MoAl (space group Cmmm) by PBEsol → lowest zone-center optical phonon frequency (negative if imaginary) 83.45 cm⁻¹, average linear thermal expansion coefficient at 300 K 8.096 ppm/°C, Grüneisen parameter at 300 K 1.829, heat capacity at constant pressure (300 K) 45.96 J/(mol K), third-law entropy at 298.15 K 52.32 J/(mol K)
Ti3NbN4 (space group Pm-3m) by PET-OMAD-S (machine-learned potential) → lowest zone-center optical phonon frequency (negative if imaginary) 111.9 cm⁻¹, average linear thermal expansion coefficient at 300 K 13.37 ppm/°C, Grüneisen parameter at 300 K 3.380, heat capacity at constant pressure (300 K) 157.36 J/(mol K), third-law entropy at 298.15 K 152.56 J/(mol K)
CoNi2Al3 (space group P4/mmm) by PBEsol → lowest zone-center optical phonon frequency (negative if imaginary) 150.6 cm⁻¹, average linear thermal expansion coefficient at 300 K 10.89 ppm/°C, Grüneisen parameter at 300 K 1.827, heat capacity at constant pressure (300 K) 136.26 J/(mol K), third-law entropy at 298.15 K 145.32 J/(mol K)
Cu2HgSiSe4 (space group I-42m) by PET-OMAD-S (machine-learned potential) → lowest zone-center optical phonon frequency (negative if imaginary) 33.74 cm⁻¹, average linear thermal expansion coefficient at 300 K 6.833 ppm/°C, Grüneisen parameter at 300 K 0.773, heat capacity at constant pressure (300 K) 188.16 J/(mol K), third-law entropy at 298.15 K 310.16 J/(mol K)
magnesium telluride (MgTe) (space group R3m) by PET-OMAD-S (machine-learned potential) → lowest zone-center optical phonon frequency (negative if imaginary) 32.10 cm⁻¹, average linear thermal expansion coefficient at 300 K 1.560 ppm/°C, Grüneisen parameter at 300 K 0.148, heat capacity at constant pressure (300 K) 47.04 J/(mol K), third-law entropy at 298.15 K 77.60 J/(mol K); vs expt.: MgTe (hexagonal, P63mc): standard entropy = 74.5 J/(mol K) (298 K)
tetragonal rutile tin dioxide (SnO2) by r²SCAN → lowest zone-center optical phonon frequency (negative if imaginary) 118.3 cm⁻¹, average linear thermal expansion coefficient at 300 K 3.191 ppm/°C, linear thermal expansion coefficient perpendicular to the c axis at 300 K 2.837 ppm/°C, CTE ∥ c at 300 K 3.899 ppm/°C, Grüneisen parameter at 300 K 0.774, heat capacity at constant pressure (300 K) 55.35 J/(mol K); vs expt.: linear thermal expansion coefficient = 3.76 10⁻⁶/K (293 to 973 K, mean), linear thermal expansion coefficient = 4 10⁻⁶/K (rutile, in the basal plane), linear thermal expansion coefficient = 3.7 10⁻⁶/K (rutile, along c), Grüneisen parameter = 0.88, heat capacity = 52.59 J/(mol K) (cassiterite, 298 K)
Zr2AlN (space group R-3m) by r²SCAN → lowest zone-center optical phonon frequency (negative if imaginary) 134.5 cm⁻¹, average linear thermal expansion coefficient at 300 K 7.788 ppm/°C, Grüneisen parameter at 300 K 1.548, heat capacity at constant pressure (300 K) 87.32 J/(mol K), third-law entropy at 298.15 K 97.88 J/(mol K)
Cu2CdSiS4 (space group I-42m) by PBEsol → lowest zone-center optical phonon frequency (negative if imaginary) 58.40 cm⁻¹, average linear thermal expansion coefficient at 300 K 7.019 ppm/°C, Grüneisen parameter at 300 K 0.911, heat capacity at constant pressure (300 K) 177.36 J/(mol K), third-law entropy at 298.15 K 240.24 J/(mol K)